Within r2SCAN meta-GGA, Ni3RuSi2 in P21/m (spin-orbit: if heavy) is found to have an Allen-Dynes logarithmic average frequency ω_ln (r2SCAN, any SOC correction included) of 20.4 meV and a r2SCAN λ⟨ω²⟩ with spin-orbit correction where applied of 205 meV².